Computed values

crystal; symmetry; system; theory; result
C8H19NO8; P-1; -; r2SCAN+rVV10 shifted to the HSE06 gap; "refractive index at 589 nm (at 38° from c) 1.56; refractive index at 589 nm (at 33° from b) 1.59; refractive index at 589 nm (at 40° from a) 1.59"
Cu2O6Se; C2/c; -; r2SCAN+rVV10; "density 4.70 g/cm³; energy above competing phases 215 meV/atom; cohesive energy 3.58 eV/atom"
Cr2O8Sr3; R-3m; -; PBEsol; spin moment of Cr 0.71 μB
BeP4Si2Zn; I-4; -; r2SCAN; "energy above hull 10 meV/atom; cohesive energy 3.94 eV/atom; density 2.97 g/cm³"
Ga2Pd2Pt; Cmc2_1; -; r2SCAN; formation energy -0.6 eV/atom
pseudobrookite MgO5Ti2; -; -; r2SCAN; "field gradient Vzz (Mg) -0.097 ×10²¹ V/m²; field gradient's asymmetry (Mg) 0.98; quadrupole coupling size (Mg) 0.467 MHz; highest NQR line (Mg) 0.124 MHz; field gradient Vzz (Ti) 1.72 ×10²¹ V/m²; field gradient's asymmetry (Ti) 0.17"
AuCu8Zn4; Pmm2; -; r2SCAN; "mean Bader basin volume (Cu) 12.3 Å³; mean Bader basin volume (Au) 20.3 Å³; mean Bader basin volume (Zn) 12.2 Å³"
BBiS4Sn; P2_1; at 300 kelvin; r2SCAN+rVV10; "frequency below which heat is carried in 100 nm grains (50%) 30 cm-1; frequency below which heat is carried in 100 nm grains (90%) 235 cm-1"